Calculated properties

r2SCAN meta-GGA run on Cd3I5Br (No. 59) finished: clamped-ion dielectric permittivity ε(∞) = 4.88
r2SCAN meta-GGA run on Cu2CdTiTe4 (No. 111) finished: clamped-ion dielectric permittivity ε(∞) = 7.90, lowest zone-centre optical mode frequency = 47 cm-1, highest optical phonon frequency for q → 0 including the nonanalytic term = 284 cm-1, polar coupling factor 1/ε(∞) − 1/ε(0) = 0.0148
r2SCAN meta-GGA run on BiSbS3 (No. 160) finished: clamped-ion dielectric permittivity ε(∞) = 12.18, lowest zone-centre optical mode frequency = 41 cm-1, highest optical phonon frequency for q → 0 including the nonanalytic term = 275 cm-1, mean polar phonon frequency = 63 cm-1
r2SCAN meta-GGA run on LiAsTe2 (No. 166) finished: clamped-ion dielectric permittivity ε(∞) = 20.29
r2SCAN meta-GGA run on Na2AuAs (No. 63) finished: clamped-ion dielectric permittivity ε(∞) = 12.34, lowest zone-centre optical mode frequency = 48 cm-1, highest optical phonon frequency for q → 0 including the nonanalytic term = 247 cm-1
HSE06 hybrid DFT run on K3BiF6 (No. 225) finished: clamped-ion dielectric permittivity ε(∞) = 1.99, lowest zone-centre optical mode frequency = -108 cm-1, highest optical phonon frequency for q → 0 including the nonanalytic term = 483 cm-1
r2SCAN+U run on PbVF7 (Pm) finished: clamped-ion dielectric permittivity ε(∞) = 3.29, lowest zone-centre optical mode frequency = 40 cm-1, highest optical phonon frequency for q → 0 including the nonanalytic term = 779 cm-1
r2SCAN meta-GGA run on KHfF5 (Pnma) finished: clamped-ion dielectric permittivity ε(∞) = 2.05, lowest zone-centre optical mode frequency = 18 cm-1, highest optical phonon frequency for q → 0 including the nonanalytic term = 608 cm-1
r2SCAN meta-GGA run on ordered InI0.5Br0.5 (No. 12) finished: clamped-ion dielectric permittivity ε(∞) = 7.49, lowest zone-centre optical mode frequency = 19 cm-1, highest optical phonon frequency for q → 0 including the nonanalytic term = 123 cm-1, mean polar phonon frequency = 37 cm-1
r2SCAN meta-GGA run on thorite (thorium silicate) finished: clamped-ion dielectric permittivity ε(∞) = 3.51, lowest zone-centre optical mode frequency = 121 cm-1, highest optical phonon frequency for q → 0 including the nonanalytic term = 1038 cm-1
r2SCAN meta-GGA run on Na2SnO3 (sodium stannate) (No. 12) finished: clamped-ion dielectric permittivity ε(∞) = 3.21
r2SCAN meta-GGA run on ordered K0.5Na0.5N3 (No. 124) finished: clamped-ion dielectric permittivity ε(∞) = 2.58, frequency of the lowest-lying optical mode = 76 cm-1, highest optical phonon frequency for q → 0 including the nonanalytic term = 2177 cm-1, polar coupling factor 1/ε(∞) − 1/ε(0) = 0.247
r2SCAN meta-GGA run on Li5I2Br3 (Cmc21) finished: clamped-ion dielectric permittivity ε(∞) = 2.85
r2SCAN meta-GGA run on SrHgF4 (I41/amd) finished: clamped-ion dielectric permittivity ε(∞) = 2.68
r2SCAN meta-GGA run on CuAlCl4 (cuprous aluminum tetrachloride) (No. 112) finished: clamped-ion dielectric permittivity ε(∞) = 2.92, frequency of the lowest-lying optical mode = 52 cm-1, highest optical phonon frequency for q → 0 including the nonanalytic term = 510 cm-1, Cu vibrational wavenumber (in phase with its own images) = 108 cm-1
r2SCAN meta-GGA run on HgTiO3 (C2/m) finished: clamped-ion dielectric permittivity ε(∞) = 5.73